Q: What does PBEsol give for Sn2Si3Ge3 (#6) (uniaxial [001] strain of +1%)?
A: The frequency of the lowest Γ-point optical mode (negative values denote imaginary frequencies) is 41.76 cm⁻¹.

Task: estimate the optB88-vdW result for Cu2ZnCl4 (#121).
Answer: harmonic mean of the directional hole effective masses 1.759 mₑ

Q: What does HSE06 with spin–orbit coupling give for holes in CaPd3Ti4O12 (Im-3) (remark: The holes are so heavy that they may hop rather than move in bands, which the calculation assumes)?
A: The (S²σ/τ)_max at T = 300 K is 13 ×10¹⁰ W/(m K² s), the (S²σ/τ)_max at T = 600 K is 22 ×10¹⁰ W/(m K² s) and the (S²σ/τ)_max at T = 900 K is 22 ×10¹⁰ W/(m K² s).

Task: estimate the r2SCAN result for CaNb2Ru3 (#123).
Answer: reflectivity at 450 nm 57 %, reflectivity at 550 nm 56 %, reflectivity at 633 nm 55 % and reflectivity at 650 nm 56 %

Task: estimate the TASK result for Cu2AlBS4 (Aem2) (remark: doubtful).
Answer: harmonic mean of the directional hole effective masses 0.952 mₑ

Q: What does r2SCAN give for KIn3O2F6 (#164)?
A: The average volume per atom is 17.9 A^3/atom.

Q: What does r2SCAN+rVV10 give for C9H10EuN3O9 (#2)?
A: The bulk modulus is 24 GPa.

Task: estimate the r2SCAN+rVV10 result for Mg3Sb2(01-11) (P-3m1)/TlInSe2(100) (I4/mcm), coincidence cell 2.
Answer: interfacial work of separation 0.580 J m⁻², shortest distance across the interface 2.60 angstrom and interface dipole 0.227 eV

Q: What does HSE06 with spin–orbit coupling give for Sr3Al2As4 (#15)?
A: The undoped Seebeck coefficient α at 900 K (scattering rate ∝ DOS) is 789 uV/K.

Q: What does r2SCAN give for Ca3Ni6GaB2 (#166)?
A: The worst-axis resistivity scaling figure of merit ρ_0 × λ is 21.8 ×10⁻¹⁶ Ω m².

Q: What does r2SCAN+U give for RbVF3 (Pm-3m)?
A: The maximum local magnetic moment is 2.28 Bohr magnetons, the saturation magnetization is 0.00 T and the min(E_non-FM) − E_FM is -32 meV per magnetic atom.

Q: What does r2SCAN give for KBe2B3O7 (#15)?
A: The b-axis hole effective mass is 2.0 mₑ, the effective mass of holes in the [10−1] direction is 5.9 mₑ and the effective mass of holes at 25° to the ab-plane normal is 13 mₑ.